Calculated properties

Tl2Pm2US6 (C2/m) by r2SCAN+rVV10 -> closest U–S contact distance 2.71 Å, closest Pm–S contact distance 2.80 Å, closest Tl–S contact distance 3.21 Å
Cr1 K2 N4 V1 (I-4, #82) by r2SCAN meta-GGA -> closest Cr–N contact distance 1.75 Å, closest V–N contact distance 1.80 Å, closest K–N contact distance 2.94 Å
Ir3 La1 O12 Ra4 (C2/m, #12) by r2SCAN meta-GGA -> closest Ir–O contact distance 1.92 Å, closest La–O contact distance 2.33 Å, closest Ra–O contact distance 2.95 Å
CsCrF4 (P-62m) by r2SCAN+U -> closest Cr–F contact distance 1.86 Å, closest Cs–F contact distance 3.13 Å
Sr2PdZn4Si3 (P-4m2) by r2SCAN meta-GGA -> closest Zn–Si contact distance 2.47 Å, closest Pd–Zn contact distance 2.53 Å, closest Sr–Si contact distance 3.25 Å
ScNbCoRu (F-43m) by r2SCAN meta-GGA -> closest Nb–Co contact distance 2.72 Å, closest Sc–Co contact distance 2.72 Å, closest Sc–Ru contact distance 2.72 Å
Ti2Nb4C3P3 (C2/c) by r2SCAN meta-GGA -> closest Ti–C contact distance 2.18 Å, closest Nb–C contact distance 2.21 Å, closest Ti–P contact distance 2.51 Å
Co1 Ta1 Zr1 (Fddd, #70) by r2SCAN meta-GGA -> shortest Co–Co bond length 2.58 Å, closest Ta–Co contact distance 2.60 Å, closest Zr–Co contact distance 2.67 Å
Ag1 Bi1 Cl6 Fr2 (Fm-3m, #225) by r2SCAN+rVV10 -> closest Ag–Cl contact distance 2.68 Å, closest Bi–Cl contact distance 2.70 Å, closest Fr–Cl contact distance 3.81 Å
NaBa2NpO6 (Fm-3m) by r2SCAN meta-GGA -> closest Np–O contact distance 2.00 Å, closest Na–O contact distance 2.27 Å, closest Ba–O contact distance 3.03 Å
Rb3Np3SnSe8 (P2/m) by r2SCAN+rVV10 -> closest Sn–Se contact distance 2.76 Å, closest Np–Se contact distance 2.84 Å, closest Rb–Se contact distance 3.41 Å
Cl8 Li2 Pb1 Sn1 (P-1, #2) by r2SCAN+rVV10 -> closest Li–Cl contact distance 2.34 Å, closest Sn–Cl contact distance 2.41 Å, closest Pb–Cl contact distance 2.83 Å
Ca6 H1 I2 N3 (P-3m1, #164) by r2SCAN meta-GGA -> closest Ca–N contact distance 2.47 Å, closest Ca–H contact distance 2.70 Å, closest Ca–I contact distance 3.27 Å
Co15 Fe2 Y2 (R-3m, #166) by r2SCAN meta-GGA -> shortest Co–Co bond length 2.37 Å, shortest Fe–Fe bond length 2.37 Å, closest Y–Co contact distance 2.94 Å
Ba2 K1 O12 Os3 (R-3m, #166) by r2SCAN meta-GGA -> closest Os–O contact distance 1.78 Å, closest Ba–O contact distance 2.66 Å, closest K–O contact distance 2.78 Å
Eu1 I4 Sn1 (C2/m, #12) by r2SCAN+rVV10 -> closest Sn–I contact distance 3.18 Å, closest Eu–I contact distance 3.22 Å